## MnTi2N2 (space group #129)
DFT (r2SCAN) results
mean atomic volume: 10.3 Å3/atom

## Hf2SnC MAX phase
OFR2 results
single-crystal elastic constant C33: 266 GPa
single-crystal elastic constant C44: 104 GPa
single-crystal elastic constant C66: 93.3 GPa

## ZrPtSn (space group F-43m), temperature: 300
Boltzmann equation in PET-MAD, on a structure that the potential relaxed and DFT didn't results
highest-to-lowest directional ratio of lattice thermal conductivity κl at 300 K obtained by solving the BTE with a machine learning potential (MLP): 1.00
direction-averaged LTC in the isotopically pure limit at 300 K (MLP-based phonon BTE): 13.49 W/m·K
phonon ⟨Γ/ω⟩ at 300 K (MLIP, BTE): 0.54 %
coherence fraction κC/κL at 300 K (MLIP, BTE): 0.49 %
proportion of heat-carrying phonon scattering due to 4-phonon interactions at 300 K (Peierls-Boltzmann equation, machine-learning force field): 7.0 %
cutoff MFP giving half of the total lattice thermal conductivity at 300 K by the BTE with a machine-learned force field: 50.5 nm

## KAlP4O12 (space group #12), at 300 K
DFT (r2SCAN) results
median group velocity vg of the heat carriers in the direction of maximum thermal conductivity: 2.0 km/s

## SrNiRuGa2 (space group #119)
DFT (r2SCAN) results
formation energy from the elements: -0.39 eV/atom

## TiNb3Sn2C2 (space group #156)
DFT (r2SCAN) results
mean atomic volume: 15.7 Å3/atom

## Ba4WSnO8 (space group #123)
MACE-MPA-0 (machine-learned potential) results
mean atomic volume: 16.9 Å3/atom

## Ti2CrIr2AgAl2 (space group #115)
DFT (r2SCAN) results
formation energy from the elements: -0.65 eV/atom